DFT results

HSE06 run on NiCoAsO6 in P-31c finished: calculated energy gap for one spin direction = 3.41 eV
r2SCAN run on Si3Ge2Sn in I-4m2, uniaxial strain ε = -1.2% along [001] finished: calculated E_g (direct) = 0.357 eV
r²SCAN+rVV10 shifted to the HSE06 gap run on CsK2TaPo4 in I-42m finished: refractive index for 589 nm light polarised normal to the c axis = 3.04, refractive index at 589 nm for light polarized along c = 2.96
r2SCAN run on Y2NiCu in Amm2 finished: small-sphere absorption in water over the 400–700 nm range = 22 μm²/μm³, small-sphere absorption in water over the 700–1350 nm range = 5.8 μm²/μm³
r²SCAN+rVV10 run on TiSbS4 in C2/m finished: real part ε_1 of the complex permittivity for 633 nm light = 4.5, imaginary part of the dielectric function at 633 nm = 5.5
r2SCAN run on LaNiRhSnAs in P4/nmm finished: real part ε_1 of the complex permittivity for 633 nm light = 0.18, imaginary part of the dielectric function at 633 nm = 12
HSE06 run on BaMn(BO3)2 in R-3 finished: calculated energy gap = 3.43 eV
r²SCAN+rVV10 with HSE06 band edges run on AgCuAl2Te4 in I-4, N on Te's site finished: (0/-) level relative to the valence band maximum = 0.08 eV, (0/-) level's depth below the conduction band minimum = 2.04 eV
r2SCAN run on Na3(HSO4)(SO4) in P21/c, (001) surface, ending in O over Na (out of NaO), O (out of NaO) and SO finished: scalar surface stress ½ Tr f (positive if tensile) = 0.1 N/m
r²SCANh run on Sr24BiSb7(BO3)8 in P-3m1 finished: calculated energy gap = 2.99 eV
r2SCAN run on CoAu2Zn8 in Immm finished: volume = 14.6 Å^3/atom
r2SCAN run on Y3CuSnS7 in P63 (remark: signs depend on the cell's orientation) finished: SHG coefficient d33 = 5.08 pm/V, SHG coefficient d31 = 2.97 pm/V